Calculated properties

formula & space group & functional & remark & result & expt. \\
\hline
YAlO3 (yttrium orthoaluminate) & P63cm & DFT (PBEsol) & doubtful & harmonic mean of the directional hole effective masses 1.622 m₀ & - \\
orthorhombic bismuth niobate & - & r2SCAN meta-GGA & - & mass density 7.24 g/cc; energy relative to competing phases -38 meV per atom; E_coh per atom 5.65 eV/atom & BiNbO4 (phase not stated): density = 7.297 g/cm³ (from XRD lattice parameters) \\
NaHClBr & Cm & HSE06 hybrid DFT & - & calculated smallest valence-to-conduction band gap at the same k-point 5.759 eV & - \\
Ba6P3O & Cmc21 & r²SCAN+rVV10 & - & dNN(Ba–O) 2.46 Å; dNN(Ba–P) 3.19 Å & - \\